Calculated properties

crystal	space group	functional	remark	result
Au4HfV	P4/mmm	HSE06 hybrid DFT	other calculations of this phase find no net moment	magnetic moment 2.24 μB per formula unit
Zn3Ti2N4	P21/c	r2SCAN meta-GGA	-	net magnetic moment 0.00 μB per formula unit
Ti2VW	Fm-3m	r2SCAN meta-GGA	-	total magnetic moment 3.03 μB/formula unit
Sr2NBr (strontium nitride bromide)	P-3m1	r2SCAN+rVV10	-	total spin moment 0.00 μB/formula unit
FePS3 (iron thiophosphate)	C2/m	rev-vdW-DF2	other calculations of this phase find no net moment	total spin moment per formula unit 3.57 μB
BaFe2N2	Pmmn	r2SCAN meta-GGA	-	M_tot 0.00 μB per formula unit
S5Ti	Cmcm	r2SCAN+rVV10	-	net magnetic moment 0.00 μB/formula unit
BiCa2GdO6	R3	r2SCAN meta-GGA	-	M_tot 7.0 μB per formula unit
VWS2Se2	P-3m1	DFT-LDA	-	net magnetic moment 0.19 μB per formula unit
Co2PtRh	P2/m	WC	-	total spin moment 4.58 μB per formula unit
Mn2O(SeO3)2	C2	r2SCAN+U+rVV10	the magnetic order is undecided	total magnetic moment per formula unit 8.00 μB
Rb2Te7	P4/m	r2SCAN+rVV10	-	net magnetic moment 0.00 μB per formula unit
Li4GeO4	Cmcm	HSE06 hybrid DFT	-	total spin moment per formula unit 0.00 μB
AsBiTe3	Pnma	r2SCAN+D4	-	total magnetic moment per formula unit 0.00 μB
GeHfMn	P-62m	r2SCAN meta-GGA	-	magnetic moment 2.66 μB/formula unit
Br2Cl4Cs2Pa	C2/m	r2SCAN+rVV10	-	magnetic moment 1.00 μB per formula unit